Computed values

Compound & Space group & Case & Functional & Remark & Result & expt. \\
\hline
Co3Ti & - & (0001)-oriented slab, ~8 Å thick & PBEsol+DMFT & - & electronic specific-heat coefficient γ 32.052 mJ/(mol K²) & - \\
SrYIn4O8 & R3m & - & r2SCAN & - & distance to the convex hull 120 meV per atom; atomisation energy per atom 4.98 eV/atom; DOS at the Fermi level 0.11 per eV per atom; unrenormalized Sommerfeld coefficient γ_0 3.6 mJ/(mol K²); density 6.00 g/cm3 & - \\
FeTi6Sb2 & P-62m, no. 189 & - & r2SCAN & - & distance to the convex hull 42 meV per atom; atomisation energy per atom 4.60 eV/atom; DOS at the Fermi level 0.84 per eV per atom; unrenormalized Sommerfeld coefficient γ_0 17.91 mJ/(mol K²); density 6.22 g/cm3; formation energy E_f calculated with spin–orbit coupling (SOC) -0.389 eV/atom & - \\
ordered PrB2O4I0.5Cl0.5 & P1, no. 1 & - & r²SCAN+rVV10, harmonic, at constant volume & - & isochoric heat capacity at 298 K from r2SCAN harmonic lattice dynamics 128.0 J/(mol K) & - \\
MnGeSe3 & P21/m & - & r²SCAN+rVV10 & - & vibrational entropy at 50 K 25.0 J/(mol K); vibrational entropy at 100 K 71.5 J/(mol K); vibrational entropy at 200 K 142.5 J/(mol K); vibrational entropy at 298 K 189.0 J/(mol K); vibrational entropy at 600 K 274.0 J/(mol K); vibrational entropy at 1000 K 337.0 J/(mol K) & - \\
Rh5Ni2Fe & I4/mmm, no. 139 & - & r2SCAN & - & distance to the convex hull 43 meV per atom; atomisation energy per atom 5.17 eV/atom; DOS at the Fermi level 0.95 per eV per atom; unrenormalized Sommerfeld coefficient γ_0 17.84 mJ/(mol K²); density 11.05 g/cm3 & - \\
rock-salt magnesium sulfide (MgS) & - & - & r²SCAN+rVV10, quasi-harmonic to first order, at constant pressure, with the electrons' part, if any & - & heat capacity at constant pressure at 300 K (r2SCAN) 46.0 J/(mol K) & heat capacity = 45.6 J/(mol K) (298 K) \\
amorphous Ge43Se40S17 & - & - & r²SCAN+rVV10 & a learned potential made the glass & vibrational entropy S_vib at 300 K 4.52 k_B per atom; zero-point vibrational energy (ZPVE) 30.4 meV per atom & - \\
Ti8Mg6N7 & P-3m1, no. 164 & - & r²SCAN, harmonic & - & ω_upper/ω_lower of the lowest phonon gap (r2SCAN, 1 if none) 1.4; r2SCAN ZPE 61.6 meV per atom; harmonic vibrational entropy at 298 K from r2SCAN 399 J/(mol K) & - \\
beryllium telluride (BeTe) & Pnma, no. 62 & - & r²SCAN+rVV10, harmonic, at constant volume & - & isochoric heat capacity at 298 K from r2SCAN harmonic lattice dynamics 41.6 J/(mol K) & - \\
molybdenum phosphide (MoP) & P-6m2, no. 187 & - & r2SCAN & - & isochoric heat capacity C_V at T = 50 K 3.8 J/(mol K); isochoric heat capacity C_V at T = 100 K 16.6 J/(mol K); isochoric heat capacity C_V at T = 200 K 34.8 J/(mol K); isochoric heat capacity C_V at T = 298 K 42.0 J/(mol K); isochoric heat capacity C_V at T = 600 K 47.8 J/(mol K); isochoric heat capacity C_V at T = 1000 K 49.0 J/(mol K) & - \\
Y5Ni2Bi & I4/mcm & - & r2SCAN & - & distance to the convex hull 24 meV per atom; atomisation energy per atom 4.50 eV/atom; DOS at the Fermi level 0.85 per eV per atom; unrenormalized Sommerfeld coefficient γ_0 16.08 mJ/(mol K²); density 6.39 g/cm3; formation energy E_f calculated with spin–orbit coupling (SOC) -0.467 eV/atom & - \\
amorphous Ta49Ti34B17 & - & - & r2SCAN & a learned potential made the glass & vibrational entropy S_vib at 300 K 3.78 k_B per atom; zero-point vibrational energy (ZPVE) 40.2 meV per atom & - \\
RhBa3C4 & C2/m, no. 12 & - & r2SCAN & - & distance to the convex hull 0.0 meV per atom; atomisation energy per atom 5.48 eV/atom; DOS at the Fermi level 0.41 per eV per atom; unrenormalized Sommerfeld coefficient γ_0 7.68 mJ/(mol K²); density 5.36 g/cm3 & - \\
ZnAuPdSc & F-43m, no. 216 & - & r2SCAN & - & distance to the convex hull 43 meV per atom; atomisation energy per atom 3.97 eV/atom; DOS at the Fermi level 0.44 per eV per atom; unrenormalized Sommerfeld coefficient γ_0 4.16 mJ/(mol K²); density 10.38 g/cm3; formation energy E_f calculated with spin–orbit coupling (SOC) -0.723 eV/atom & - \\
YIn & R-3m & - & PBEsol & - & average linear thermal expansion coefficient at 300 K 14.77 ppm/K; thermodynamic Grüneisen parameter γ_th at 300 K 1.760; constant-pressure heat capacity at 300 K 50.50 J/(mol K); entropy at 298.15 K 88.24 J/(mol K) & - \\
CoSnGe & F-43m, no. 216 & - & PET-OMAD-S (machine-learned potential) & - & min. optical phonon freq. at Γ (imag. as negative) 161.0 cm-1; average linear thermal expansion coefficient at 300 K 14.29 ppm/K; thermodynamic Grüneisen parameter γ_th at 300 K 2.108; constant-pressure heat capacity at 300 K 73.05 J/(mol K); entropy at 298.15 K 104.43 J/(mol K) & - \\
Rh3Ga & Pmmn & - & r2SCAN & - & distance to the convex hull 54 meV per atom; atomisation energy per atom 5.10 eV/atom; DOS at the Fermi level 0.80 per eV per atom; unrenormalized Sommerfeld coefficient γ_0 7.52 mJ/(mol K²); density 11.4 g/cm3 & - \\
AuPdV2S4 & P-31m, no. 162 & - & PBEsol+DMFT & - & electronic specific-heat coefficient γ 15.400 mJ/(mol K²) & - \\
VHfSb & I4/mmm, no. 139 & (110)-plane biaxial strain: -0.5% & PBEsol+DMFT & - & electronic specific-heat coefficient γ 4.086 mJ/(mol K²) & - \\
PtNb2Se2S4 & C2/m, no. 12 & - & r²SCAN+rVV10 & - & distance to the convex hull 38 meV per atom; atomisation energy per atom 5.08 eV/atom; DOS at the Fermi level 0.13 per eV per atom; unrenormalized Sommerfeld coefficient γ_0 2.70 mJ/(mol K²); density 6.07 g/cm3; formation energy E_f calculated with spin–orbit coupling (SOC) -0.922 eV/atom & - \\
AlNiIrCu & Pmmm, no. 47 & - & PBEsol+DMFT & - & electronic specific-heat coefficient γ 4.252 mJ/(mol K²) & - \\
SnAg2Te3 & Immm, no. 71 & - & a learned potential, quasi-harmonic to first order, at constant pressure, without any electrons' part, on a structure that the potential relaxed and DFT didn't & - & heat capacity at constant pressure at 300 K by a learned potential 154.8 J/(mol K) & - \\
Ru2HoGe2 & I4/mmm, no. 139 & - & r2SCAN & - & distance to the convex hull 0.0 meV per atom; DOS at the Fermi level 0.43 per eV per atom; unrenormalized Sommerfeld coefficient γ_0 5.10 mJ/(mol K²); density 9.74 g/cm3 & - \\